First-principles data

compound & symmetry & functional & result \\
\hline
CrF$_{3}$ & P6$_{3}$22, hexagonal & r²SCAN+U+rVV10 & volume of the conventional unit cell (Z = 2) 86.64 Å³ \\
BaSr$_{2}$MgTe$_{4}$ & Cmmm, orthorhombic & DFT-PBEsol & volume of the conventional unit cell (16 atoms) 555.7 Å³ \\